low quartz (O₂Si), Si vacancy paired with a C atom occupying a Si lattice site by DFT (r2SCAN) (remark: C_Si–v_Si(-4) may not be converged; C_Si–v_Si can rearrange into a lower defect; v_Si(-4) may not be converged) -> binding energy (positive if they attract) (C_Si(0) + v_Si(-4) → C_Si–v_Si(-4)) 1.08 eV
4H-CSi, Si vacancy paired with a B atom occupying a Si lattice site by hybrid DFT (HSE06) (remark: B_Si–v_Si(-4) may not be converged; B_Si–v_Si can rearrange into a lower defect; v_Si(-4) may not be converged; v_Si can rearrange into a lower defect) -> binding energy (positive if they attract) (Fermi level at the conduction band's bottom) -0.88 eV
β-Ga2O3 [C2/m], C on O's site next to Cl on O's site by DFT (r2SCAN) (remark: C_O–Cl_O(+5) may not be converged; the host may rearrange around C_O–Cl_O(+5)) -> binding energy (positive if they attract) (C_O(+4) + Cl_O(+1) → C_O–Cl_O(+5)) -0.98 eV
m-HfO₂, Sn atom occupying a Hf lattice site paired with a Mg atom occupying a Hf lattice site by hybrid DFT (HSE06) -> binding energy (positive if they attract) (Mg_Hf(0) + Sn_Hf(0) → Mg_Hf–Sn_Hf(0)) 0.30 eV, binding energy (positive if they attract) (Mg_Hf(-2) + Sn_Hf(0) → Mg_Hf–Sn_Hf(-2)) 0.06 eV, binding energy (positive if they attract) (Mg_Hf(-2) + Sn_Hf(-2) → Mg_Hf–Sn_Hf(-4)) -0.44 eV
hexagonal La2O3 [P-3m1], vacancy of O next to a vacancy of O by hybrid DFT (HSE06) -> binding energy (positive if they attract) (v_O(+1) + v_O(+2) → v_O–v_O(+3)) -0.28 eV, binding energy (positive if they attract) (v_O(+1) + v_O(+1) → v_O–v_O(+2)) -0.25 eV, binding energy (positive if they attract) (v_O(0) + v_O(+1) → v_O–v_O(+1)) -0.02 eV, binding energy (positive if they attract) (v_O(0) + v_O(0) → v_O–v_O(0)) -0.37 eV
HfO₄Zr [Pc], Y atom occupying a Zr lattice site paired with a Mg atom occupying a Hf lattice site, long-range-ordered alloy by PBE0 (remark: the host may rearrange around Mg_Hf(0)) -> binding energy (positive if they attract) (Mg_Hf(0) + Y_Zr(-1) → Mg_Hf–Y_Zr(-1)) 0.37 eV
GaN, F interstitial defect paired with a C atom occupying a Ga lattice site by hybrid DFT (HSE06) (remark: C_Ga–F_i(+2) can rearrange into a lower defect; C_Ga–F_i can rearrange into a lower defect; F_i can rearrange into a lower defect) -> binding energy (positive if they attract) (Fermi level at the valence band's top) 1.00 eV
monoclinic ZrO2 [P21/c], Ca on Zr's site next to interstitial H by PBE0 (remark: the host may rearrange around Ca_Zr–H_i(+1); the host may rearrange around Ca_Zr(0)) -> binding energy (positive if they attract) (Ca_Zr(0) + H_i(+1) → Ca_Zr–H_i(+1)) 0.44 eV